{"formula": "cubic perovskite CsCaF3", "sg": "Pm-3m", "xc": "DFT (r2SCAN)", "volume of the unit cell [Å³]": 92.10, "number of atoms in the cell": 5}